compound & space group & method & remark & result \\
\hline
cubic Al$_4$TeS$_8$ & F$\bar{4}$3m & r2SCAN & - & magnetic moment 0.00 μB per atom \\
tetragonal FeNi$_2$Pt & I$\bar{4}$m2 & r2SCAN & - & permittivity at 633 nm (ε1) -6.2; permittivity at 633 nm (ε2) 36 \\
rhombohedral BaSrSeS & R3m & r²SCAN+rVV10 and r²SCAN & signs depend on the cell's orientation & piezoelectric stress coefficient (e15) 0.03 C/m²; piezoelectric stress coefficient (e22) -0.03 C/m²; piezoelectric stress coefficient (e31) 0.03 C/m²; piezoelectric stress coefficient (e33) -0.01 C/m² \\
tetragonal NdCuSi & P4/nmm & PBEsol & - & computed band gap 0.00 eV \\